Calculated properties

Crystal; Symmetry; Method; Remark; Piezoelectric modulus d15 [pC/N]; Piezoelectric modulus d24 [pC/N]; Piezoelectric modulus d31 [pC/N]; Piezoelectric modulus d32 [pC/N]; Piezoelectric modulus d33 [pC/N]
orthorhombic MoO2Cl2·H2O; Pmn21; r2SCAN+rVV10 and r2SCAN; signs depend on the cell's orientation; 21.4; 15.9; -3.0; -4.5; 15.6